* WCoIr2 (Amm2, orthorhombic): r²SCAN Vzz at the Co nucleus -2.27 ×10²¹ V/m², cobalt electric field gradient (EFG) asymmetry parameter 0.46, magnitude of e²qQ/h at the Co site 23.1 MHz, highest nuclear quadrupole resonance frequency of cobalt 4.84 MHz
* PtSi2 (Pnnm, orthorhombic): r²SCAN Vzz at the Si nucleus 4.25 ×10²¹ V/m², silicon electric field gradient (EFG) asymmetry parameter 0.45
* LaMgNi4 (F-43m, cubic): r²SCAN Vzz at the La nucleus 0.00 ×10²¹ V/m², Vzz at the Mg nucleus 0.00 ×10²¹ V/m², Vzz at the Ni nucleus -2.06 ×10²¹ V/m², nickel electric field gradient (EFG) asymmetry parameter 0.00, magnitude of e²qQ/h at the Ni site 8.07 MHz, highest nuclear quadrupole resonance frequency of nickel 4.04 MHz
* Hf3PtCu2Zn3 (P-62m, hexagonal): r²SCAN Vzz at the Hf nucleus -5.58 ×10²¹ V/m², magnitude of e²qQ/h at the Hf site 455 MHz, highest nuclear quadrupole resonance frequency of hafnium 96.1 MHz, Vzz at the Cu nucleus 3.22 ×10²¹ V/m², copper electric field gradient (EFG) asymmetry parameter 0.00
* TiNbAu (P21/m, monoclinic): r²SCAN Vzz at the Ti nucleus -1.61 ×10²¹ V/m², titanium electric field gradient (EFG) asymmetry parameter 0.05, magnitude of e²qQ/h at the Ti site 9.59 MHz, highest nuclear quadrupole resonance frequency of titanium 2.05 MHz, Vzz at the Nb nucleus -7.40 ×10²¹ V/m², niobium electric field gradient (EFG) asymmetry parameter 0.24
* HgO2 (Pbca, orthorhombic): r2SCAN+rVV10 Vzz at the O nucleus 26.7 ×10²¹ V/m², oxygen electric field gradient (EFG) asymmetry parameter 0.58, magnitude of e²qQ/h at the O site 16.5 MHz, highest nuclear quadrupole resonance frequency of oxygen 4.68 MHz
* RbTlSiS3 (C2/m, monoclinic): r2SCAN+rVV10 Vzz at the Si nucleus 2.69 ×10²¹ V/m², silicon electric field gradient (EFG) asymmetry parameter 0.97
* CrSbO4 (I41md): r2SCAN+U Vzz at the Cr nucleus -1.84 ×10²¹ V/m², chromium electric field gradient (EFG) asymmetry parameter 0.97, magnitude of e²qQ/h at the Cr site 6.68 MHz, highest nuclear quadrupole resonance frequency of chromium 3.83 MHz, Vzz at the Sb nucleus -6.29 ×10²¹ V/m², antimony electric field gradient (EFG) asymmetry parameter 0.92